* Au5AgGa (space group P4/mmm): DFT (PBEsol) lowest zone-center optical phonon frequency (negative if imaginary) 57.57 1/cm, phonon-induced electrical resistivity parallel to the basal plane at 300 K 6.701 μΩ cm, phonon-limited resistivity along the c axis at 300 K 7.517 μΩ cm, electron-phonon mass enhancement parameter λ 0.367, mean free path of electrons at 300 K 15.02 nm
* Pt4NbV3 (space group I4/mmm), fixed Co4NbV3 cell: SevenNet-0 (machine-learned potential) lowest zone-center optical phonon frequency (negative if imaginary) -99.23 1/cm
* TiZr2Se3S3 (space group P1), fixed HfZr2Se3S3 cell: r2SCAN+D3(BJ) lowest zone-center optical phonon frequency (negative if imaginary) 60.88 1/cm
* ordered Sr0.5Ca0.5ScSbO (space group Pmm2): MACE-MPA-0 (machine-learned potential) lowest zone-center optical phonon frequency (negative if imaginary) 67.87 1/cm
* CuLuSe2 (space group P3m1): PET-MAD-S 1.6 (machine-learned potential) lowest zone-center optical phonon frequency (negative if imaginary) 43.63 1/cm
* BiSb3S2Te4 (space group Pm): PET-OMat-S+D3(BJ) (machine-learned potential) lowest zone-center optical phonon frequency (negative if imaginary) 39.35 1/cm
* antifluorite Mg2C, (001) plane strained biaxially by +1.5%: vdW-DF3-opt1 lowest zone-center optical phonon frequency (negative if imaginary) 355.3 1/cm
* A15 V3Ga (space group Pm-3n), shear strain of +5.4% between the [110] and [001] directions: DFT (r2SCAN) lowest zone-center optical phonon frequency (negative if imaginary) 92.02 1/cm
* CuGeAsTe (space group R3m): DFT (PBEsol) lowest zone-center optical phonon frequency (negative if imaginary) 45.36 1/cm
* Pd2AgCu3 (space group P4/mmm): PET-OMat-S (machine-learned potential) lowest zone-center optical phonon frequency (negative if imaginary) 97.85 1/cm
* Ba2CoAuN (space group P4/mmm): SOGGA lowest zone-center optical phonon frequency (negative if imaginary) 27.78 1/cm
* Co2NbSi2 (space group I4/mmm), fixed Co2HfSi2 cell: hybrid DFT (HSE06) lowest zone-center optical phonon frequency (negative if imaginary) 116.0 1/cm
* Cs2SrPb2Se4 (space group C2/m), (001) plane strained biaxially by -1%: DFT (r2SCAN) lowest zone-center optical phonon frequency (negative if imaginary) 27.41 1/cm, one-third of the trace of the high-frequency dielectric tensor 5.446, mean long-wavelength refractive index 2.334
* Au2In2BiSb (space group P-4m2), (001) plane strained biaxially by +2%: DFT (r2SCAN) lowest zone-center optical phonon frequency (negative if imaginary) 36.84 1/cm
* ordered In0.2Sc0.2Ga0.2Al0.4N (space group Cm): DFT (r2SCAN) lowest zone-center optical phonon frequency (negative if imaginary) 104.8 1/cm, one-third of the trace of the high-frequency dielectric tensor 5.488, mean long-wavelength refractive index 2.343
* MgScCu4 (space group F-43m), -2% uniaxial strain along [111]: hybrid DFT (HSE06) lowest zone-center optical phonon frequency (negative if imaginary) 106.2 1/cm
* NiGe2 (space group Pnnm): DFT (PBEsol) lowest zone-center optical phonon frequency (negative if imaginary) 60.78 1/cm
* In5GaP4Sb2 (space group C222), +1% uniaxial strain parallel to [010]: DFT (r2SCAN) lowest zone-center optical phonon frequency (negative if imaginary) 46.70 1/cm
* SrMg2PtGa (space group I4mm): SevenNet-0 (machine-learned potential) lowest zone-center optical phonon frequency (negative if imaginary) 58.36 1/cm
* LaIr2B2N (space group I4/mmm), -0.8% uniaxial strain parallel to [001]: DFT (PBEsol) lowest zone-center optical phonon frequency (negative if imaginary) 105.5 1/cm
* NaBrF2 (space group P6_3/mmc), fixed NaClF2 cell: DFT (r2SCAN) lowest zone-center optical phonon frequency (negative if imaginary) -60.44 1/cm, one-third of the trace of the high-frequency dielectric tensor 2.453, mean long-wavelength refractive index 1.566
* In2Al2PAs3 (space group P-4m2), +1% biaxial strain in the (110) plane: PET-MAD-S 1.6+D3(BJ) (machine-learned potential) lowest zone-center optical phonon frequency (negative if imaginary) 60.14 1/cm
* CsRb2AgF4 (space group Imm2): DFT (PBEsol) lowest zone-center optical phonon frequency (negative if imaginary) 32.02 1/cm, one-third of the trace of the high-frequency dielectric tensor 2.545, mean long-wavelength refractive index 1.595
* KGaSnS4 (space group I-4), under biaxial strain of +1.5% in the (001) plane, other dimensions fixed: DFT (PBEsol) lowest zone-center optical phonon frequency (negative if imaginary) 67.78 1/cm, one-third of the trace of the high-frequency dielectric tensor 4.844, mean long-wavelength refractive index 2.201, refractive index difference ne − no -0.057